fassinaite (Pb2(CO3)(S2O3)) was studied in r²SCAN, where its cell volume V equals 661.8 Å³ and its number of atoms in the cell equals 44.
Within GGA-PBEsol, OsMnCoSi (F-43m) is found to have a cell volume V (16 atoms) of 190.5 Å³.